crystal & space group & method & volume of the unit cell [Å³] & number of atoms in the cell \\
\hline
KLiInI$_{3}$ & P2$_{1}$/m & r²SCAN+rVV10 & 493.8 & 12 \\